DFT results

Q: What does r²SCAN + SOC give for Cl4Ta [C2/m, #12] (remark: The undoped crystal's own electrons and holes change the coefficient by 10 μV/K or more up to 10¹⁹ per cm³ at 900 K, and the second set's often at heavier doping and lower temperature too. Those values, of which some even have their sign reversed, hang on the gap, and on giving electrons and holes the same relaxation time. r2SCAN usually makes a gap too narrow. HSE06 gives these bands a gap of 2.09 eV; The holes are so heavy that they may hop rather than move in bands, which the calculation assumes)?
A: The undoped conductivity over relaxation time (best conducting, 900 K) is 0.0034 ×10¹⁸ per Ω m s, the undoped conductivity over relaxation time (second, 900 K) is 0.0024 ×10¹⁸ per Ω m s and the undoped conductivity over relaxation time (third, 900 K) is 0.0010 ×10¹⁸ per Ω m s.

Q: What does r²SCAN+rVV10 give for C38H30Cl2O2P2Ru [P-1]?
A: The nearest neighbours (H–C) is 1.08 Å, the nearest neighbours (C–O) is 1.14 Å, the nearest neighbours (C–C) is 1.39 Å, the nearest neighbours (C–P) is 1.82 Å, the nearest neighbours (Ru–C) is 1.93 Å and the nearest neighbours (Ru–Cl) is 2.43 Å.

Q: What does HSE06 give for rock-salt HfC [Fm-3m] (+2% biaxial strain in the (111) plane)?
A: The lowest optical phonon at the zone centre (negative if imaginary) is 374.6 cm⁻¹.

Task: estimate the r²SCAN+rVV10 and r²SCAN result for BiCaMg2P [P3m1, #156].
Answer: mean longitudinal polar phonon 33 meV